r2SCAN meta-GGA gives VW2B4 (Immm) a conventional cell volume (Z = 2) of 130.2 Å³.
rVV10 gives carbon dioxide (CO$_{2}$) (Pbcn, #60) a conventional cell volume (Z = 4) of 170.9 Å³.
SevenNet-0 (machine-learned potential) predicts that Nb2O5 (Ama2) has a conventional cell volume (28 atoms) of 669.0 Å³.
r²SCANh gives In$_{2}$Ga$_{13}$RhO$_{24}$ (P$\bar{1}$, #2) a conventional cell volume (Z = 2) of 872.0 Å³ and a volume per atom of 10.90 Å³.
PET-OMat-S (machine-learned potential) predicts that rutile GeO2 (P42/mnm) has a conventional cell volume of 58.55 Å³ and a number of atoms in the cell of 6.
DFT (PBEsol) gives SiSe2 (C2/c) a conventional cell volume of 1221 Å³, a number of formula units Z of 16 and a volume per atom of 25.44 Å³.
MACE-MPA-0 (machine-learned potential) predicts that TaNb$_{2}$CN$_{2}$ (Imm2, #44) has a conventional cell volume (Z = 2) of 135.1 Å³.
r²SCAN+rVV10 predicts that In$_{2}$MoO$_{6}$ (C2/c, #15) has a conventional cell volume of 856.8 Å³ and a number of atoms in the cell of 72.
r²SCAN+D4 gives B4Se4Cl3F (Amm2) a conventional cell volume (24 atoms) of 573.3 Å³.
DFT (PBEsol) predicts that rutile zinc fluoride has a conventional cell volume (Z = 2) of 69.52 Å³.
r2SCAN meta-GGA gives hexagonal TbH$_{3}$O$_{3}$ a conventional cell volume of 123.5 Å³, a number of atoms in the cell of 14 and a volume per atom of 8.819 Å³.
MACE-MPA-0 (machine-learned potential) gives InGa$_{4}$As$_{3}$Bi$_{2}$ (R3m, #160) a conventional cell volume (hexagonal axes, 30 atoms) of 856.9 Å³ and a volume per atom of 28.56 Å³.
r2SCAN meta-GGA predicts that Ta$_{2}$W$_{7}$ (P$\bar{3}$m1, #164) has a conventional cell volume of 146.4 Å³, a number of formula units Z of 1 and a volume per atom of 16.27 Å³.
r2SCAN meta-GGA predicts that trigonal EuCa3N2I2 (P3m1) has a conventional cell volume of 186.3 Å³ and a number of atoms in the cell of 8.
r²SCAN+D3(BJ)-ATM predicts that RbCdInI$_{6}$ (P312, #149) has a conventional cell volume (9 atoms) of 399.8 Å³.
r2SCAN meta-GGA gives NaCd2Zn2P3 (R-3m) a conventional cell volume (hexagonal axes, 24 atoms) of 501.4 Å³.
PBE+D3(BJ) predicts that alpha-cesium lead bromide has a conventional cell volume (5 atoms) of 211.5 Å³.
DFT (PBE) gives HfTa$_{3}$C$_{4}$ (Pm$\bar{3}$m, #221) a conventional cell volume (8 atoms) of 91.96 Å³ and a volume per atom of 11.49 Å³.
r2SCAN meta-GGA gives MgHg$_{4}$Se$_{5}$ (R3m, #160) a conventional cell volume (hexagonal axes) of 866.5 Å³ and a number of formula units Z of 3.
r2SCAN meta-GGA predicts that Mo2AlGe3 (P3212) has a conventional cell volume of 537.8 Å³ and a number of atoms in the cell of 36.
DFT (PBEsol) predicts that TaNb$_{6}$N$_{7}$ (R$\bar{3}$, #148) has a conventional cell volume (hexagonal axes) of 441.7 Å³, a number of atoms in the cell of 42 and a volume per atom of 10.52 Å³.
HSE06 hybrid DFT gives trigonal potassium silver iridium chloride K2AgIrCl6 (P-3m1) a conventional cell volume (Z = 1) of 290.0 Å³.
r2SCAN meta-GGA gives ThBeGe (P6$_{3}$/mmc, #194) a conventional cell volume of 117.4 Å³ and a number of atoms in the cell of 6.
r2SCAN meta-GGA predicts that CdInPSe (R3m, #160) has a conventional cell volume (hexagonal axes, Z = 3) of 326.1 Å³.